Simulation summary

1. Ac3UO6Cl3 in P6_3/m: r2SCAN meta-GGA field gradient Vzz (Ac) -8.99 ×10²¹ V/m², field gradient's asymmetry (Ac) 0.74, field gradient Vzz (U) -105 ×10²¹ V/m², field gradient's asymmetry (U) 0.00, field gradient Vzz (O) 1.18 ×10²¹ V/m², field gradient's asymmetry (O) 0.61
2. Li5MgAu6 in P2/m: r2SCAN meta-GGA field gradient Vzz (Mg) 0.21 ×10²¹ V/m², quadrupole coupling size (Mg) 0.991 MHz, highest NQR line (Mg) 0.295 MHz
3. PuTeO5 in Pbcm: r2SCAN+rVV10 field gradient Vzz (Te) -46.8 ×10²¹ V/m², field gradient's asymmetry (Te) 0.26
4. RbPbCuS2 in P2/c: r2SCAN+rVV10 field gradient Vzz (Cu) -11.2 ×10²¹ V/m², field gradient's asymmetry (Cu) 0.12, quadrupole coupling size (Cu) 59.5 MHz, highest NQR line (Cu) 29.8 MHz, field gradient Vzz (S) -4.12 ×10²¹ V/m², field gradient's asymmetry (S) 0.21
5. Rb3AlF7 in P4/mbm: r2SCAN meta-GGA field gradient Vzz (Al) -0.47 ×10²¹ V/m², field gradient's asymmetry (Al) 0.97, quadrupole coupling size (Al) 1.65 MHz, highest NQR line (Al) 0.439 MHz
6. AgNi2F6 in P42/mnm: r2SCAN+U field gradient Vzz (Ag) 25.8 ×10²¹ V/m², field gradient's asymmetry (Ag) 0.23, field gradient Vzz (Ni) -3.45 ×10²¹ V/m², field gradient's asymmetry (Ni) 0.18, quadrupole coupling size (Ni) 13.5 MHz, highest NQR line (Ni) 6.80 MHz
7. Ti2NiPdCu2In2 in P-4m2: r2SCAN meta-GGA field gradient Vzz (In) 1.02 ×10²¹ V/m², field gradient's asymmetry (In) 0.20, quadrupole coupling size (In) 19.0 MHz, highest NQR line (In) 3.16 MHz
8. Co2Al in Cmmm: r2SCAN meta-GGA field gradient Vzz (Al) -0.30 ×10²¹ V/m², field gradient's asymmetry (Al) 0.21, quadrupole coupling size (Al) 1.08 MHz, highest NQR line (Al) 0.322 MHz
9. Tl2Cu3CrF12 in C2/m: r2SCAN+U field gradient Vzz (Tl) 1.79 ×10²¹ V/m², field gradient's asymmetry (Tl) 0.69, field gradient Vzz (Cr) -11.5 ×10²¹ V/m², field gradient's asymmetry (Cr) 0.04, quadrupole coupling size (Cr) 41.8 MHz, highest NQR line (Cr) 20.9 MHz
10. Li3Ag5F8 in R-3m: r2SCAN meta-GGA field gradient Vzz (Li) 0.137 ×10²¹ V/m², field gradient's asymmetry (Li) 0.67, quadrupole coupling size (Li) 0.133 MHz, highest NQR line (Li) 0.071 MHz
11. La2Ni4Sn3Sb in P-4m2: r2SCAN meta-GGA field gradient Vzz (La) 2.87 ×10²¹ V/m², field gradient's asymmetry (La) 0.84, quadrupole coupling size (La) 14.3 MHz, highest NQR line (La) 2.83 MHz, field gradient Vzz (Sb) -17.5 ×10²¹ V/m², field gradient's asymmetry (Sb) 0.00
12. W2MnB2 in P4/mbm: r2SCAN meta-GGA field gradient Vzz (W) -3.62 ×10²¹ V/m², field gradient's asymmetry (W) 0.94, field gradient Vzz (Mn) -2.47 ×10²¹ V/m², field gradient's asymmetry (Mn) 0.00, quadrupole coupling size (Mn) 19.7 MHz, highest NQR line (Mn) 5.91 MHz